Computed values

Task: estimate the r²SCAN result for Hf$_{5}$As$_{4}$ (I4/m).
Answer: cell volume V 403.3 Å³ and number of atoms in the cell 18

Q: What does r²SCAN give for Co$_{6}$H (C2/m)?
A: The cell volume V is 135.1 Å³ and the number of atoms in the cell is 14.

Q: What does DFT-LDA give for Sn$_{3}$Zn (P6$_{3}$/mmc)?
A: The cell volume V is 187.2 Å³ and the number of formula units Z is 2.

Task: estimate the GGA-PBE result for GaAlSc$_{3}$N$_{5}$ (Imm2).
Answer: cell volume V 211.4 Å³, number of formula units Z 2 and volume per atom 10.57 Å³

Task: estimate the PBE+U result for ZnMn$_{2}$Cs$_{2}$O$_{4}$ (C2/c).
Answer: cell volume V 662.8 Å³ and number of formula units Z 4

Task: estimate the SevenNet-0 (machine-learned potential) result for LiNbO3-type MgSiO$_{3}$.
Answer: cell volume V (hexagonal axes) 258.6 Å³ and number of formula units Z 6

Q: What does r²SCAN give for Ag$_{8}$Y (I4/mmm)?
A: The cell volume V is 334.4 Å³ and the number of formula units Z is 2.

Task: estimate the GGA-PBEsol result for diamond cubic Si.
Answer: cell volume V (8 atoms) 160.6 Å³

Task: estimate the r²SCAN result for ThLaN$_{2}$I (P2$_{1}$/m).
Answer: cell volume V 261.1 Å³ and number of formula units Z 2

Q: What does GGA-PBEsol give for LaBiO2S (P21/m)?
A: The cell volume V (10 atoms) is 196.9 Å³.

Task: estimate the r2SCAN+SOC result for Al$_{2}$PtW$_{4}$Nb (Pm).
Answer: cell volume V 125.3 Å³ and number of formula units Z 1

Task: estimate the r2SCAN+SOC result for AlCo (P2$_{1}$3).
Answer: cell volume V (8 atoms) 94.11 Å³ and volume per atom 11.76 Å³